Simulation summary

At the HSE06+D3 level, monoclinic ordered ZnHf0.5Ti0.5N2 (Pm, #6) shows a theoretical min. direct gap of 2.77 eV, a ρ of 7.76 g cm⁻³ and an energy relative to competing phases of 25 meV/atom.
According to r2SCAN+rVV10, triclinic BiAl4Se5 (bismuth aluminum selenide) (P1, #1) has a ρ of 4.60 g cm⁻³ and a cohesive energy E_c of 3.88 eV per atom.
At the r2SCAN level, rhombohedral KZn4SnAs2 (potassium zinc tin arsenide) (R-3m, #166) shows a volume of 22.8 A^3/atom.
According to PBEsol, hexagonal Mo2TaCN2 (P-6m2, #187) has a compression modulus of 372 GPa.
At the r2SCAN+rVV10 level, tetragonal CuCsBrCl2 (I4/mcm, #140) shows a magnetization M of 0.00 Bohr magnetons per atom.
At the r2SCAN+rVV10 level, orthorhombic Sr2PtGaGe2 (strontium platinum gallium germanide) (Imm2, #44) shows a charge-current spin polarization P_j (majority spin positive) of 0.0 %, a Fermi velocity (RMS average) of 5.92 10⁵ m/s, a lowest plasma frequency ω_p along any direction of 2.92 eV, a resistivity–mean free path product of 20.3 10⁻¹⁶ Ω m², a resistivity–mean free path product along the most favorable axis of 15.3 10⁻¹⁶ Ω m² and a ρλ along the worst axis of 36.4 10⁻¹⁶ Ω m².
At the r2SCAN level, tetragonal Co5B2P (I4/mcm, #140) shows a ρ of 7.89 g cm⁻³, an energy relative to competing phases of 62 meV/atom, a cohesive energy E_c of 5.18 eV per atom and a D(E_F) of 0.47 per eV per atom.
At the r2SCAN level, monoclinic NaLi2NbO4 (sodium lithium niobium oxide) (P2_1/m, #11) shows a ρ of 3.16 g cm⁻³, an energy relative to competing phases of 41 meV/atom and a cohesive energy E_c of 5.28 eV per atom.
According to LDA, cubic intermetallic LaIn3 (Pm-3m, #221) (+1.5% axial strain in the [110] direction) has a D(E) averaged from about 0.2 eV below to about 0.2 eV above E_F of 0.499 states/eV per atom.
At the PBE level, orthorhombic ZrB (zirconium boride) (Pbam, #55) shows an elastic shear modulus of 110.9 GPa and a Young's modulus E of 271 GPa.
According to r2SCAN, Sc2InAlN4 (Cmmm) has a formation enthalpy of -1.35 eV per atom.
At the PBEsol level, cubic Ba2TiPbO6 (barium titanium lead oxide) (Fm-3m, #225) shows an ε_∞ (isotropic average) of 6.142.
According to a learned potential, on a structure that the potential relaxed and DFT didn't, cubic intermetallic LiMgGa2 (Fm-3m, #225) has a MLIP-relaxed volume (no DFT relaxation) of 17.50 A^3/atom, a formation energy from a machine-learning potential on its own relaxed structure without DFT relaxation of -0.180 eV per atom and an energy relative to competing phases from a machine-learning potential, on a geometry optimized with the potential but not with DFT of 61 meV/atom.
According to r2SCAN, monoclinic CaAsO2Cl (P2_1/m, #11) has a ρ of 3.38 g cm⁻³, an energy relative to competing phases of 33 meV/atom and a cohesive energy E_c of 4.56 eV per atom.
At the PBEsol level, zinc blende AlSb (4 GPa) shows a Poisson's ratio from the Hill-averaged bulk and shear moduli of 0.319, a polycrystalline longitudinal elastic wave velocity v_l of 4.922 km s⁻¹, a polycrystalline transverse sound velocity of 2.539 km s⁻¹ and a θ_D^el of 281.0 K. Experiment gives AlSb (F-43m) at ambient pressure a longitudinal speed of sound of 4.91 km/s, a transverse speed of sound of 2.84 km/s and a Debye temperature of 292 K (referred to 0 K). Experiment gives AlSb (zincblende, F-43m) at ambient pressure a Poisson's ratio of 0.33.
At the r2SCAN level, tetragonal CdGeN2 (I-42d, #122) shows a theoretical band gap of 1.23 eV.
According to r2SCAN+rVV10, tetragonal Na2CdSe2 (sodium cadmium selenide) (P-4m2, #115) has a ρ of 4.35 g cm⁻³, an energy relative to competing phases of 37 meV/atom and a cohesive energy E_c of 2.84 eV per atom.
At the a calculation of effective masses (r2SCAN on HSE06+D3's structure, without spin-orbit coupling) level, orthorhombic PdGeS3 (Pmma, #51) shows a magnitude of the exchange splitting of the valence band edge of 0.00 eV.
According to r2SCAN, HfTi2S6 (R-3) has a high-frequency dielectric constant of 11.17, a lowest optical phonon frequency ω_opt(Γ) of 60 cm^-1, a top of the phonon spectrum at Γ with the LO–TO correction applied of 372 cm^-1 and a mean polar phonon frequency of 119 cm^-1.
At the r2SCAN level, PaO (Fm-3m) shows a magnetization M of 0.26 Bohr magnetons per atom.
According to PBE, Ta2WTiO8 (Pm) has a theoretical band gap of 0.00 eV.
According to r2SCAN, hexagonal CrTaN2 (chromium tantalum nitride) (P6_3/mmc, #194) has a formation enthalpy of -1.07 eV per atom.
At the PBE+D4 level, cubic KAg3Cl4 (potassium silver chloride) (Pm-3m, #221) (remark: doubtful: the cell and its end members may not have kept one structure) shows a mixing enthalpy with respect to Fm-3m AgCl and Fm-3m KCl of 65.15 meV/atom.
According to r2SCAN, orthorhombic NbPS (Immm, #71) has a lowest plasma frequency ω_p along any direction of 1.70 eV, a largest principal value of the plasma frequency tensor of 3.13 eV, a Fermi velocity (RMS average) of 3.20 10⁵ m/s, a resistivity–mean free path product of 23.3 10⁻¹⁶ Ω m², a resistivity–mean free path product along the most favorable axis of 18.2 10⁻¹⁶ Ω m² and a ρλ along the worst axis of 49.1 10⁻¹⁶ Ω m².